DFT results

Q: What does PBEsol give for Al4BN5 (R3m, no. 160)?
A: The formation energy is -1.2 eV/atom.

Q: What does r²SCAN+rVV10 give for SnRhS4 (P2/m, no. 10)?
A: The formation energy is -0.5 eV/atom.

Task: estimate the r2SCAN result for Ir3NiSc4 (I4/mmm, no. 139).
Answer: formation energy -1.0 eV/atom

Q: What does BLYP give for SrB4O7 (Pmn2_1, no. 31)?
A: The formation energy is -2.7 eV/atom.
In experiments on SrB4O7 (Pmn21), the formation enthalpy is -3332.6 kJ/mol (orthorhombic, 298 K).

Task: estimate the LDA result for ordered Ac2NOBr0.5Cl0.5 (C222, no. 21).
Answer: formation energy -2.6 eV/atom

Task: estimate the r²SCAN+rVV10 result for PtSe2 (Pa-3, no. 205).
Answer: formation energy -0.2 eV/atom

Task: estimate the r²SCAN+rVV10 result for C8H12BrNO3 (P1, no. 1).
Answer: formation energy -0.2 eV/atom

Q: What does HSE06 give for Sn4Ge7C (P3m1, no. 156)?
A: The formation energy is 0.4 eV/atom.

Q: What does PBEsol give for TlCuBrI (P3m1)?
A: The formation energy is -0.5 eV/atom.

Task: estimate the r2SCAN result for Zn4Ag2Cu (P1, no. 1).
Answer: formation energy 0.0 eV/atom

Q: What does r2SCAN give for La6Gd2O11 (P63mc)?
A: The formation energy is -3.5 eV/atom.

Q: What does r²SCAN+U give for CuAgK2F6 (Fm-3m, no. 225)?
A: The formation energy is -2.2 eV/atom.

Q: What does r2SCAN give for Cu2LaSi (P6_3/mmc, no. 194)?
A: The formation energy is -0.4 eV/atom.

Q: What does r2SCAN give for YLa2 (P-3m1, no. 164)?
A: The formation energy is 0.0 eV/atom.

Task: estimate the r2SCAN result for AuPtPdCo (P4mm, no. 99).
Answer: formation energy -0.1 eV/atom

Q: What does optB86b-vdW give for B5N4P (Imm2, no. 44) (remark: doubtful: it includes the strain energy of another functional's geometry)?
A: The formation energy is -0.9 eV/atom.